| Formula | Symmetry | Method | Real permittivity ε′ at 633 nm | Imaginary part of the dielectric constant at a wavelength of 633 nm |
|---|---|---|---|---|
| YAg5Al2 | Immm | r2SCAN meta-GGA | -9.5 | 8.7 |
| BiSc4Te3 | Cmmm | r²SCAN+rVV10 | 3.9 | 6.7 |
| Zr2Si | I4/mmm | r2SCAN meta-GGA | -0.11 | 23 |
| Ba2Au6InSi | R-3m | r2SCAN meta-GGA | -8.4 | 14 |
| Sc6Ag5Sn | Immm | r2SCAN meta-GGA | -0.58 | 11 |
| SrYPt2Zn2 | P-3m1 | r2SCAN meta-GGA | -7.8 | 17 |
| Sc2Ge5 | Pmmn | r2SCAN meta-GGA | -8.0 | 23 |
| In2Ga6Sn | P-3m1 | r2SCAN meta-GGA | -46 | 29 |
| Ta6RhIr5 | Immm | r2SCAN meta-GGA | 13 | 15 |
| Ta2Zn3Al | P6_3/mmc | r2SCAN meta-GGA | 5.7 | 20 |
| AuGa | Pnma | r2SCAN meta-GGA | -22 | 35 |
| half-Heusler MgNiSb | - | r2SCAN meta-GGA | -2.1 | 5.3 |